[r2SCAN meta-GGA] Mg6PdSb2 (space group P-62m) (remark: metallic, and in good metals electrons carry most of the heat): bulk modulus divided by modulus of rigidity = 2.57, longitudinal sound velocity = 4.41 km/s, shear wave velocity = 2.23 km/s, Debye velocity = 2.50 km/s, θ_Debye = 266 K, κ_min = 0.63 W/(m K)
[r2SCAN meta-GGA] scheelite-type LaAsO4: bulk modulus divided by modulus of rigidity = 2.65, longitudinal sound velocity = 5.99 km/s, shear wave velocity = 3.00 km/s, Debye velocity = 3.36 km/s, θ_Debye = 422 K, κ_min = 1.2 W/(m K)
[r2SCAN meta-GGA] CuAgAl (space group I4mm) (remark: metallic, and in good metals electrons carry most of the heat): bulk modulus divided by modulus of rigidity = 3.33, longitudinal sound velocity = 4.81 km/s, shear wave velocity = 2.23 km/s, Debye velocity = 2.51 km/s, θ_Debye = 308 K, κ_min = 0.87 W/(m K)
[r2SCAN meta-GGA] La8Sn5Sb (space group I-4) (remark: metallic, and in good metals electrons carry most of the heat): bulk modulus divided by modulus of rigidity = 1.85, longitudinal sound velocity = 3.67 km/s, shear wave velocity = 2.06 km/s, Debye velocity = 2.29 km/s, θ_Debye = 211 K, κ_min = 0.41 W/(m K)
[r2SCAN meta-GGA] Nb6IrPt (space group Pm-3) (remark: metallic, and in good metals electrons carry most of the heat): bulk modulus divided by modulus of rigidity = 2.31, longitudinal sound velocity = 5.57 km/s, shear wave velocity = 2.92 km/s, Debye velocity = 3.26 km/s, θ_Debye = 377 K, κ_min = 0.95 W/(m K)
[r2SCAN meta-GGA] LiHoS2 (space group R-3m): bulk modulus divided by modulus of rigidity = 1.62, longitudinal sound velocity = 4.44 km/s, shear wave velocity = 2.58 km/s, Debye velocity = 2.86 km/s, θ_Debye = 313 K, κ_min = 0.72 W/(m K)
[r2SCAN meta-GGA] ScCu5Al2 (space group P4/mmm) (remark: metallic, and in good metals electrons carry most of the heat): bulk modulus divided by modulus of rigidity = 2.23, longitudinal sound velocity = 5.63 km/s, shear wave velocity = 2.98 km/s, Debye velocity = 3.33 km/s, θ_Debye = 417 K, κ_min = 1.1 W/(m K)
[r2SCAN meta-GGA] K3BiO4 (space group P-1): bulk modulus divided by modulus of rigidity = 2.12, longitudinal sound velocity = 3.82 km/s, shear wave velocity = 2.06 km/s, Debye velocity = 2.30 km/s, θ_Debye = 256 K, κ_min = 0.62 W/(m K)
[r2SCAN meta-GGA] Ta5Mo4Ni (space group P4/mmm) (remark: metallic, and in good metals electrons carry most of the heat): bulk modulus divided by modulus of rigidity = 3.04, longitudinal sound velocity = 4.93 km/s, shear wave velocity = 2.36 km/s, Debye velocity = 2.65 km/s, θ_Debye = 312 K, κ_min = 0.84 W/(m K)
[r2SCAN meta-GGA] TiMnFeGa (space group F-43m) (remark: metallic, and in good metals electrons carry most of the heat): bulk modulus divided by modulus of rigidity = 1.84, longitudinal sound velocity = 5.28 km/s, shear wave velocity = 2.96 km/s, Debye velocity = 3.30 km/s, θ_Debye = 410 K, κ_min = 1.1 W/(m K)
[r2SCAN meta-GGA] TiCrIr2B2 (space group P-62m) (remark: metallic, and in good metals electrons carry most of the heat): bulk modulus divided by modulus of rigidity = 1.70, longitudinal sound velocity = 6.21 km/s, shear wave velocity = 3.56 km/s, Debye velocity = 3.96 km/s, θ_Debye = 526 K, κ_min = 1.5 W/(m K)
[r2SCAN meta-GGA] BaGdZn3GaO7 (space group P63mc): bulk modulus divided by modulus of rigidity = 2.95, longitudinal sound velocity = 5.49 km/s, shear wave velocity = 2.65 km/s, Debye velocity = 2.98 km/s, θ_Debye = 368 K, κ_min = 1.0 W/(m K)
[r2SCAN meta-GGA] CdSe2O5 (space group C2/c): bulk modulus divided by modulus of rigidity = 2.38, longitudinal sound velocity = 3.48 km/s, shear wave velocity = 1.81 km/s, Debye velocity = 2.02 km/s, θ_Debye = 243 K, κ_min = 0.64 W/(m K)
[r2SCAN+rVV10] RbCeSe2 (space group R-3m): bulk modulus divided by modulus of rigidity = 1.70, longitudinal sound velocity = 3.69 km/s, shear wave velocity = 2.12 km/s, Debye velocity = 2.35 km/s, θ_Debye = 218 K, κ_min = 0.43 W/(m K)
[r2SCAN+rVV10] ordered Mg0.5Cd0.5Se (space group Cm): bulk modulus divided by modulus of rigidity = 3.32, longitudinal sound velocity = 4.03 km/s, shear wave velocity = 1.87 km/s, Debye velocity = 2.10 km/s, θ_Debye = 208 K, κ_min = 0.48 W/(m K)
[r2SCAN+U+rVV10] C4H6Mn2O6 (space group P21/c): bulk modulus divided by modulus of rigidity = 2.21, longitudinal sound velocity = 5.12 km/s, shear wave velocity = 2.72 km/s, Debye velocity = 3.04 km/s, θ_Debye = 428 K, κ_min = 1.3 W/(m K)